Simulation summary

Crystal & Symmetry & Functional & Remark & Result \\
\hline
TaMn$_2$ & P6$_3$/mmc, No. 194 & r²SCAN+rVV10 & in its own antiferromagnetic order & total spin moment 0.00 μB/formula unit \\
CoPt$_2$Ni & Cmmm, No. 65 & GGA-PBEsol & not the ground state & net moment 0.00 μB/formula unit \\
Ta$_4$NiP & I422, No. 97 & r²SCAN & - & total spin moment 0.00 μB per formula unit \\
Sr2NiO3 & Cmcm & r²SCAN & - & magnetic moment per formula unit 0.00 μB \\